First-principles data

DFT (r2SCAN) run on ScMnCo4 (F-43m, No. 216) finished: volume dependence of the magnetic moment, ∂ln m/∂ln V = 0.66, hydrostatic bulk modulus = 152 GPa
DFT (r2SCAN) run on ordered Hf0.5Zr0.5Cu (P4/mmm, No. 123) finished: volume dependence of the magnetic moment, ∂ln m/∂ln V = 0.15, hydrostatic bulk modulus = 129 GPa